Simulation summary

- Ti₃TaIr₁₂ (space group No. 123): r2SCAN meta-GGA energy above hull 0.0 meV/atom, cohesive energy 7.50 eV/atom, states at Fermi level 0.55 per eV per atom, unenhanced Sommerfeld coefficient 20.8 mJ/(mol K²), density 18.94 g/cm³, formation energy with spin-orbit coupling -0.774 eV/atom
- Ba₂PdPaO₆ (space group No. 123): r2SCAN meta-GGA energy above hull 38 meV/atom, cohesive energy 5.94 eV/atom, states at Fermi level 0.08 per eV per atom, unenhanced Sommerfeld coefficient 1.8 mJ/(mol K²), density 7.56 g/cm³, formation energy with spin-orbit coupling -2.794 eV/atom
- SrPd₃Si (space group No. 74): r2SCAN meta-GGA energy above hull 60 meV/atom, cohesive energy 4.47 eV/atom, states at Fermi level 0.40 per eV per atom, unenhanced Sommerfeld coefficient 4.75 mJ/(mol K²), density 7.21 g/cm³
- PdPt2Sn4 (space group C2/m): r2SCAN meta-GGA energy above hull 41 meV/atom, cohesive energy 4.54 eV/atom, states at Fermi level 0.38 per eV per atom, unenhanced Sommerfeld coefficient 6.30 mJ/(mol K²), density 10.69 g/cm³, formation energy with spin-orbit coupling -0.444 eV/atom
- Ca₂ZnGa₇ (space group No. 115): r2SCAN meta-GGA energy above hull 1 meV/atom, cohesive energy 2.98 eV/atom, states at Fermi level 0.21 per eV per atom, unenhanced Sommerfeld coefficient 4.9 mJ/(mol K²), density 5.41 g/cm³
- CsPbFe₂Cl₈ (space group No. 2): r2SCAN+U+rVV10 energy above hull 102 meV/atom, states at Fermi level 0.63 per eV per atom, unenhanced Sommerfeld coefficient 17.8 mJ/(mol K²), density 3.29 g/cm³, formation energy with spin-orbit coupling -1.300 eV/atom
- YSc₅Zn₆ (space group No. 71): r2SCAN meta-GGA energy above hull 11 meV/atom, cohesive energy 3.15 eV/atom, states at Fermi level 0.77 per eV per atom, unenhanced Sommerfeld coefficient 21.8 mJ/(mol K²), density 5.10 g/cm³
- Mn₈Co (space group No. 139): r2SCAN meta-GGA energy above hull 34 meV/atom, cohesive energy 3.44 eV/atom, states at Fermi level 0.73 per eV per atom, unenhanced Sommerfeld coefficient 15.48 mJ/(mol K²), density 6.54 g/cm³
- CrNi₅As (space group No. 123): r2SCAN meta-GGA energy above hull 82 meV/atom, cohesive energy 4.29 eV/atom, states at Fermi level 0.97 per eV per atom, unenhanced Sommerfeld coefficient 15.96 mJ/(mol K²), density 8.33 g/cm³
- Sr₂Cu₆ZnAl (space group No. 12): r2SCAN meta-GGA energy above hull 73 meV/atom, cohesive energy 3.30 eV/atom, states at Fermi level 0.39 per eV per atom, unenhanced Sommerfeld coefficient 9.3 mJ/(mol K²), density 5.66 g/cm³
- La₂Zn₄GaGe₃ (space group No. 115): r2SCAN meta-GGA energy above hull 15 meV/atom, cohesive energy 3.37 eV/atom, states at Fermi level 0.18 per eV per atom, unenhanced Sommerfeld coefficient 4.2 mJ/(mol K²), density 6.98 g/cm³
- Mg₉In₂Sn (space group No. 123): r2SCAN meta-GGA energy above hull 22 meV/atom, cohesive energy 2.07 eV/atom, states at Fermi level 0.39 per eV per atom, unenhanced Sommerfeld coefficient 11.0 mJ/(mol K²), density 3.53 g/cm³, formation energy with spin-orbit coupling -0.119 eV/atom
- YIrSi₂ (space group No. 71): r2SCAN meta-GGA energy above hull 18 meV/atom, cohesive energy 6.16 eV/atom, states at Fermi level 0.33 per eV per atom, unenhanced Sommerfeld coefficient 3.08 mJ/(mol K²), density 7.91 g/cm³, formation energy with spin-orbit coupling -1.010 eV/atom
- NiPd₁₂Au₆ (space group No. 148): r2SCAN meta-GGA energy above hull 20 meV/atom, cohesive energy 3.97 eV/atom, states at Fermi level 0.73 per eV per atom, unenhanced Sommerfeld coefficient 32.7 mJ/(mol K²), density 14.11 g/cm³, formation energy with spin-orbit coupling -0.063 eV/atom
- TaVP₄ (space group No. 8): r2SCAN meta-GGA energy above hull 23 meV/atom, cohesive energy 5.05 eV/atom, states at Fermi level 0.06 per eV per atom, unenhanced Sommerfeld coefficient 0.78 mJ/(mol K²), density 6.64 g/cm³, formation energy with spin-orbit coupling -0.681 eV/atom
- CaPdAg2 (space group Cmcm): r2SCAN meta-GGA energy above hull 41 meV/atom, cohesive energy 3.33 eV/atom, states at Fermi level 0.34 per eV per atom, unenhanced Sommerfeld coefficient 3.20 mJ/(mol K²), density 7.35 g/cm³
- La₂Ni₄Ga₃Al (space group No. 115): r2SCAN meta-GGA energy above hull 50 meV/atom, cohesive energy 4.42 eV/atom, states at Fermi level 0.73 per eV per atom, unenhanced Sommerfeld coefficient 17.1 mJ/(mol K²), density 7.16 g/cm³
- Zr3NiRh2Ga3 (space group P-62m): r2SCAN meta-GGA energy above hull 0.0 meV/atom, cohesive energy 5.40 eV/atom, states at Fermi level 0.49 per eV per atom, unenhanced Sommerfeld coefficient 10.44 mJ/(mol K²), density 8.37 g/cm³
- Ga₅Sn (space group No. 71): r2SCAN meta-GGA energy above hull 139 meV/atom, cohesive energy 2.77 eV/atom, states at Fermi level 0.46 per eV per atom, unenhanced Sommerfeld coefficient 6.54 mJ/(mol K²), density 6.44 g/cm³, formation energy with spin-orbit coupling 0.140 eV/atom
- PtAu₂Sn₃ (space group No. 167): r2SCAN meta-GGA energy above hull 19 meV/atom, cohesive energy 3.99 eV/atom, states at Fermi level 0.34 per eV per atom, unenhanced Sommerfeld coefficient 4.80 mJ/(mol K²), density 11.96 g/cm³, formation energy with spin-orbit coupling -0.268 eV/atom
- rutile-type RhO₂: r2SCAN meta-GGA energy above hull 0.0 meV/atom, cohesive energy 4.66 eV/atom, states at Fermi level 0.44 per eV per atom, unenhanced Sommerfeld coefficient 3.09 mJ/(mol K²), density 7.18 g/cm³; vs measured: density 7.2 g/cm³
- MnRhPdAl (space group No. 119): r2SCAN meta-GGA energy above hull 65 meV/atom, cohesive energy 4.88 eV/atom, states at Fermi level 0.15 per eV per atom, unenhanced Sommerfeld coefficient 1.44 mJ/(mol K²), density 8.63 g/cm³
- Sc₆Ge₂SiS₃ (space group No. 12): r2SCAN meta-GGA energy above hull 53 meV/atom, cohesive energy 5.27 eV/atom, states at Fermi level 0.22 per eV per atom, unenhanced Sommerfeld coefficient 6.2 mJ/(mol K²), density 3.85 g/cm³
- I-type YbIr₂Si₂: r2SCAN meta-GGA energy above hull 0.0 meV/atom, cohesive energy 6.23 eV/atom, states at Fermi level 0.62 per eV per atom, unenhanced Sommerfeld coefficient 7.25 mJ/(mol K²), density 12.47 g/cm³, formation energy with spin-orbit coupling -1.098 eV/atom